Simulation summary

| Crystal | Symmetry | Case | experimental value | Theory | Remark | Calculated energy gap [eV] |
|---|---|---|---|---|---|---|
| CsRb3Ag2Sb2 | Pm | - | - | r2SCAN+rVV10 | - | 1.39 |
| rhombohedral Ra2SbCl | No. 166 | - | - | HSE06 | - | 1.58 |
| Ca2H3Br | P-3m1 | - | - | sX-LDA | - | 2.11 |
| tetragonal Ba4CaTe5 | No. 139 | +2.4% (110) biaxial strain, out-of-plane dimension fixed | - | r²SCAN | - | 1.98 |
| monoclinic TbErNCl3 | No. 12 | - | - | HSE06 | 4f levels left out | 3.08 |
| rhombohedral Eu4N2HBr | No. 166 | - | - | HSE06 | - | 0.60 |
| orthorhombic La2Sn5 | No. 65 | - | - | r²SCAN | - | 0.00 |
| PbFCl-type NdSF | - | - | optical gap 2.6 eV (tetragonal, PbFCl type, diffuse reflectance) | HSE06 | 4f levels left out | 2.15 |
| cubic Rb2LiAsF6 | No. 225 | uniaxial strain ε = -1.2% along [001] | - | M06-SX | - | 6.60 |
| orthorhombic CsCuO2 | No. 63 | - | - | MS2 | - | 1.57 |
| LiMgSeI | R3m | - | - | HSE06 | - | 4.03 |
| tetragonal YTi2InC | No. 123 | - | - | LDA | - | 0.00 |